{"formula": "LaIr4Sn2GeSb9", "sg": "P1", "case": "temperature: 300, bands: hse06, carriers: electrons, doping: 19", "xc": "strained cells' levels (r²SCAN, without spin-orbit coupling)", "deformation potential Ξ of the conduction band [eV]": 2.0}